SnSe2O6 [P2_1/c, No. 14], under biaxial strain of +2.4% in the (100) plane by PBEsol → calculated band gap Eg 3.20 eV
Sr2IrC [I-42d, No. 122] by r²SCAN → E_coh per atom 4.84 eV atom⁻¹, calculated density 5.57 g/cm^3, formation enthalpy with spin-orbit coupling -0.253 eV atom⁻¹
Cs2Se5 [P2_12_12_1, No. 19] by r2SCAN+rVV10 shifted to the HSE06 gap → refractive index along the a axis at 589 nm 2.86, refractive index n along [010] at λ = 589 nm 2.85, refractive index along the c axis at 589 nm 2.73
FeB-type MnB by r²SCAN → ε1 at 633 nm 0.45, imaginary dielectric function ε2(633 nm) 27
Hf2TlC MAX phase by r²SCAN → a-axis resistivity at room temperature 8.6 μΩ·cm, resistivity parallel to c at room temperature 54 μΩ·cm
Cd3Te2Se [Cc], F on Te's site, site 4a at 0.38 0.25 0.64, in the growth that favours it most by r2SCAN+rVV10 with HSE06 band edges → defect formation energy at the valence band maximum (q = +1) 0.38 eV, defect formation energy at the valence band maximum (q = -1) 2.86 eV
P63/mmc InSe(0001) on R-3m KNdS2(0001) by r2SCAN+rVV10 with HSE06 band edges (remark: 4f levels left out) → VBM of InSe relative to KNdS2 -0.90 eV, CBM of InSe relative to KNdS2 -2.85 eV
LaCuSe2 [P21/c], Cu on La's site by r2SCAN with HSE06 band edges → (-/2-) double acceptor level above the valence band 0.78 eV, (-/2-) double acceptor level below the conduction band 0.94 eV